Formula; Symmetry; Functional; Result; measured
thallium titanyl phosphate; Pna2₁, no. 33; r²SCAN shifted to the HSE06 gap; "zero-frequency electronic refractive index 2.02; high-frequency dielectric constant 4.09; n at 589 nm 2.09; optical birefringence (λ → ∞) 0.053; birefringence (λ = 589 nm) 0.064; Abbe number V_d 21"; -
EuAg₂SiSe₄; I222, no. 23; r²SCAN+rVV10 shifted to the HSE06 gap; "zero-frequency electronic refractive index 2.74; high-frequency dielectric constant 7.52; n at 589 nm 2.92; optical birefringence (λ → ∞) 0.209; birefringence (λ = 589 nm) 0.337; direct absorption onset at α = 1 μm⁻¹ 1.54 eV"; -
TlYP₂Se₆; P2₁, no. 4; r²SCAN+rVV10 shifted to the HSE06 gap; "zero-frequency electronic refractive index 2.77; high-frequency dielectric constant 7.67; n at 589 nm 3.07; optical birefringence (λ → ∞) 0.096; birefringence (λ = 589 nm) 0.100; direct absorption onset at α = 1 μm⁻¹ 2.42 eV"; -
C₁₄H₉IN₄O₂; P2₁, no. 4; r²SCAN+rVV10 shifted to the HSE06 gap; "zero-frequency electronic refractive index 1.89; high-frequency dielectric constant 3.59; n at 589 nm 1.97; optical birefringence (λ → ∞) 0.244; birefringence (λ = 589 nm) 0.290; direct absorption onset at α = 1 μm⁻¹ 2.79 eV"; -
potassium molybdenum fluoride K₂MoF₅; C2/c, no. 15; r²SCAN+U shifted to the HSE06 gap; "zero-frequency electronic refractive index 1.48; high-frequency dielectric constant 2.20; n at 589 nm 1.49; optical birefringence (λ → ∞) 0.019; birefringence (λ = 589 nm) 0.019; Abbe number V_d 59"; -
SrMnPoO₆; P312, no. 149; r²SCAN shifted to the HSE06 gap; "zero-frequency electronic refractive index 2.13; high-frequency dielectric constant 4.52; n at 589 nm 2.23; optical birefringence (λ → ∞) 0.206; birefringence (λ = 589 nm) 0.254; Abbe number V_d 14"; -
Sc₂(SeO₄)₃; P2₁/c, no. 14; r²SCAN shifted to the HSE06 gap; "zero-frequency electronic refractive index 1.70; high-frequency dielectric constant 2.89; n at 589 nm 1.72; optical birefringence (λ → ∞) 0.004; birefringence (λ = 589 nm) 0.004; Abbe number V_d 47"; -
Mg2InMoO6; P1; r²SCAN+U shifted to the HSE06 gap; "zero-frequency electronic refractive index 2.16; high-frequency dielectric constant 4.68; n at 589 nm 2.17; optical birefringence (λ → ∞) 0.092; birefringence (λ = 589 nm) 0.146; direct absorption onset at α = 1 μm⁻¹ 1.89 eV"; -
ZrAuGa; F-43m; r²SCAN shifted to the HSE06 gap; "zero-frequency electronic refractive index 4.38; high-frequency dielectric constant 19.2; n at 589 nm 5.60; direct absorption onset at α = 1 μm⁻¹ 1.02 eV; calculated absorption onset relative to the band gap 0.11 eV; direct absorption onset at α = 10 μm⁻¹ 1.42 eV"; -
BaSrOSe; Pca2₁, no. 29; r²SCAN+rVV10 shifted to the HSE06 gap; "zero-frequency electronic refractive index 2.00; high-frequency dielectric constant 4.02; n at 589 nm 2.09; optical birefringence (λ → ∞) 0.012; birefringence (λ = 589 nm) 0.014; Abbe number V_d 15"; -
nickel gallium aluminum oxide NiGaAlO₄; Imma, no. 74; r²SCAN+U shifted to the HSE06 gap; "zero-frequency electronic refractive index 1.87; high-frequency dielectric constant 3.48; n at 589 nm 1.89; optical birefringence (λ → ∞) 0.004; birefringence (λ = 589 nm) 0.005; Abbe number V_d 44"; -
CuMnPa2O8; P1; r²SCAN shifted to the HSE06 gap; "zero-frequency electronic refractive index 2.39; high-frequency dielectric constant 5.73; n at 589 nm 2.52; optical birefringence (λ → ∞) 0.100; birefringence (λ = 589 nm) 0.119; Abbe number V_d 13"; -
K₂Zn(SO₄)₂; P2₁/c, no. 14; r²SCAN shifted to the HSE06 gap; "zero-frequency electronic refractive index 1.56; high-frequency dielectric constant 2.42; n at 589 nm 1.57; optical birefringence (λ → ∞) 0.012; birefringence (λ = 589 nm) 0.012; Abbe number V_d 80"; -
Na3Zn2NiF9; P-3m1; r²SCAN+U shifted to the HSE06 gap; "zero-frequency electronic refractive index 1.44; high-frequency dielectric constant 2.07; n at 589 nm 1.45; optical birefringence (λ → ∞) 0.001; birefringence (λ = 589 nm) 0.001; Abbe number V_d 70"; -
C₁₁H₁₅ClN₄; P2₁, no. 4; r²SCAN+rVV10 shifted to the HSE06 gap; "zero-frequency electronic refractive index 1.65; high-frequency dielectric constant 2.73; n at 589 nm 1.67; optical birefringence (λ → ∞) 0.046; birefringence (λ = 589 nm) 0.047; Abbe number V_d 44"; -
antimony selenide; P2₁/m, no. 11; r²SCAN+rVV10 shifted to the HSE06 gap; "zero-frequency electronic refractive index 4.35; high-frequency dielectric constant 19.0; n at 589 nm 4.61; optical birefringence (λ → ∞) 1.451; birefringence (λ = 589 nm) 1.414; direct absorption onset at α = 1 μm⁻¹ 0.85 eV"; "Sb2Se3 (Pnma): refractive index 5.132 (at 633 nm, crystalline state, ellipsometry); Sb2Se3 (Sb2S3 type, Pnma): electronic permittivity 14.5 (single crystal, in the basal plane, 90 K, infrared reflectivity)"